Computed values

DFT (PBEsol) gives LaAl3 in Pm-3m a Drude plasma energy (mean over directions) of 5.551 eV and a resistivity times mean free path, ρλ (mean over directions) of 13.21 10⁻¹⁶ Ω m². DFT (PBEsol) gives Ag2AlSn in P4/mmm a Drude plasma energy (mean over directions) of 8.442 eV, a Drude plasma energy (in the basal plane) of 8.653 eV, a Drude plasma energy (along c) of 8.005 eV, a resistivity times mean free path, ρλ (mean over directions) of 8.917 10⁻¹⁶ Ω m², a resistivity times mean free path, ρλ (in the basal plane) of 8.292 10⁻¹⁶ Ω m² and a resistivity times mean free path, ρλ (along c) of 10.50 10⁻¹⁶ Ω m².